Computed values

Ti₄V₄Fe₁₅Si₉ [No. 216] was studied in r2SCAN, harmonic, where its ratio of the lowest phonon gap's upper edge to its lower (1 if there is no gap) by r2SCAN equals 1, its zero-point energy by r2SCAN equals 48.6 meV per atom and its vibrational entropy at 298 K by r2SCAN equals 710 J/(mol K). Mn4FeC2 [C2] was studied in r²SCAN, where its energy above hull equals 104 meV/atom, its cohesive energy equals 4.65 eV/atom, its states at Fermi level equals 0.50 per eV per atom, its unenhanced Sommerfeld coefficient equals 8.26 mJ/(mol K²) and its density equals 6.97 g/cm³. ScZrPtCu [No. 216] was studied in r²SCAN, where its energy above hull equals 66 meV/atom, its cohesive energy equals 5.53 eV/atom, its states at Fermi level equals 0.78 per eV per atom, its unenhanced Sommerfeld coefficient equals 7.36 mJ/(mol K²), its density equals 9.25 g/cm³ and its formation energy with spin-orbit coupling equals -0.708 eV/atom. Within r²SCAN, K₃BiOs₂O₉ [No. 164] is found to have an energy above hull of 57 meV/atom, a cohesive energy of 4.53 eV/atom, a states at Fermi level of 0.34 per eV per atom, an unenhanced Sommerfeld coefficient of 12.0 mJ/(mol K²), a density of 6.94 g/cm³ and a formation energy with spin-orbit coupling of -1.390 eV/atom. Co₇Sn [No. 225] (+0.8% [110] uniaxial strain) was studied in PBEsol+DMFT, where its electronic heat capacity coefficient γ equals 80.80 mJ/(mol K²). Hf₂TiSi₂ [No. 127] was studied in r²SCAN, where its energy above hull equals 29 meV/atom, its cohesive energy equals 6.19 eV/atom, its states at Fermi level equals 0.37 per eV per atom, its unenhanced Sommerfeld coefficient equals 4.40 mJ/(mol K²), its density equals 8.92 g/cm³ and its formation energy with spin-orbit coupling equals -0.844 eV/atom. In experiments on unstrained TiSi2 (face-centred orthorhombic, Fddd), the Sommerfeld coefficient is 3.36 mJ/(mol K²) (single crystal, low-temperature heat capacity). Within PBEsol+DMFT, C54-titanium disilicide (TiSi2) (ε_biax = -2.4% in the (001) plane) is found to have an electronic heat capacity coefficient γ of 2.832 mJ/(mol K²). Within r²SCAN, YScIr₂ [No. 225] is found to have an energy above hull of 61 meV/atom, a cohesive energy of 6.53 eV/atom, a states at Fermi level of 0.32 per eV per atom, an unenhanced Sommerfeld coefficient of 3.04 mJ/(mol K²), a density of 11.77 g/cm³ and a formation energy with spin-orbit coupling of -0.909 eV/atom. Within r²SCAN, Gd2CI [P63/mmc] is found to have an energy above hull of 0.0 meV/atom, a cohesive energy of 5.13 eV/atom, a states at Fermi level of 0.26 per eV per atom, an unenhanced Sommerfeld coefficient of 2.44 mJ/(mol K²), a density of 7.98 g/cm³ and a formation energy with spin-orbit coupling of -0.897 eV/atom. Ti2CN [P4/mmm] was studied in r²SCAN, where its isochoric heat capacity (100 K) equals 18.4 J/(mol K), its isochoric heat capacity (200 K) equals 50.8 J/(mol K), its isochoric heat capacity (298 K) equals 70.4 J/(mol K), its isochoric heat capacity (600 K) equals 90.8 J/(mol K) and its isochoric heat capacity (1000 K) equals 96.4 J/(mol K). Experiment gives Rh (Fm-3m) a Sommerfeld coefficient of 4.7 mJ/(mol K²) (fcc). Within PBEsol+DMFT, Rh [Fm-3m] is found to have an electronic heat capacity coefficient γ of 3.694 mJ/(mol K²). NbWMn₄ [No. 164] was studied in PBEsol+DMFT, where its electronic heat capacity coefficient γ equals 33.576 mJ/(mol K²). BiZrSi₂O₈ [No. 119] was studied in r²SCAN, where its energy above hull equals 101 meV/atom, its cohesive energy equals 6.00 eV/atom, its states at Fermi level equals 0.21 per eV per atom, its unenhanced Sommerfeld coefficient equals 5.8 mJ/(mol K²), its density equals 5.76 g/cm³ and its formation energy with spin-orbit coupling equals -2.616 eV/atom. Within PBEsol+DMFT, Zr3MoPt2 [P4/mmm] is found to have an electronic heat capacity coefficient γ of 12.390 mJ/(mol K²). Ba₂Cu₃AlGe₄ [No. 115] was studied in r²SCAN, where its energy above hull equals 93 meV/atom, its cohesive energy equals 3.85 eV/atom, its states at Fermi level equals 0.39 per eV per atom, its unenhanced Sommerfeld coefficient equals 9.2 mJ/(mol K²) and its density equals 6.36 g/cm³. Within r²SCAN, Mn2Co2NiIrGa2 [P-4m2] is found to have an energy above hull of 9 meV/atom, a cohesive energy of 4.55 eV/atom, a states at Fermi level of 0.31 per eV per atom, an unenhanced Sommerfeld coefficient of 5.92 mJ/(mol K²), a density of 10.39 g/cm³ and a formation energy with spin-orbit coupling of -0.376 eV/atom. Zr4CuP [P4/mcc] was studied in r²SCAN, where its energy above hull equals 65 meV/atom, its cohesive energy equals 5.63 eV/atom, its states at Fermi level equals 0.81 per eV per atom, its unenhanced Sommerfeld coefficient equals 11.46 mJ/(mol K²) and its density equals 6.75 g/cm³. Pr₂C₂Te [No. 15] was studied in a learned potential, harmonic, at constant volume, without any electrons' part, on a structure that the potential relaxed and DFT didn't, where its harmonic heat capacity at 298 K by a learned potential equals 105.5 J/(mol K). Within PBEsol+DMFT, TiSi [Cmmm] (+0.5% uniaxial strain along [001]) is found to have an electronic heat capacity coefficient γ of 2.884 mJ/(mol K²). Within r²SCAN, Pt2Cu [Pnma] is found to have an energy above hull of 27 meV/atom, a cohesive energy of 5.21 eV/atom, a states at Fermi level of 0.75 per eV per atom, an unenhanced Sommerfeld coefficient of 5.34 mJ/(mol K²), a density of 17.67 g/cm³ and a formation energy with spin-orbit coupling of -0.119 eV/atom. C₆H₈CdN₁₀O₂ [No. 43] was studied in r2SCAN+rVV10, where its isochoric heat capacity (50 K) equals 73 J/(mol K), its isochoric heat capacity (100 K) equals 143 J/(mol K), its isochoric heat capacity (200 K) equals 221 J/(mol K), its isochoric heat capacity (298 K) equals 284 J/(mol K), its isochoric heat capacity (600 K) equals 443 J/(mol K) and its isochoric heat capacity (1000 K) equals 545 J/(mol K). Within PBEsol+DMFT, the (100) surface of CaRh2Al2 [P4/nmm] (4.3 Å film) is found to have an electronic heat capacity coefficient γ of 9.575 mJ/(mol K²). Within r²SCAN, Pd3RhTe2 [Ibam] is found to have an energy above hull of 87 meV/atom, a cohesive energy of 3.96 eV/atom, a states at Fermi level of 0.71 per eV per atom, an unenhanced Sommerfeld coefficient of 10.02 mJ/(mol K²), a density of 10.21 g/cm³ and a formation energy with spin-orbit coupling of -0.232 eV/atom. Experimentally, LiAlSi2O6 (C2/c) has a standard entropy of 129.3 J/(mol K) (α-spodumene, 298.15 K). LiAlSi₂O₆ [No. 15] was studied in r²SCAN, where its vibrational entropy (50 K) equals 4 J/(mol K), its vibrational entropy (100 K) equals 21 J/(mol K), its vibrational entropy (200 K) equals 76 J/(mol K), its vibrational entropy (298 K) equals 131 J/(mol K), its vibrational entropy (600 K) equals 263 J/(mol K) and its vibrational entropy (1000 K) equals 378 J/(mol K).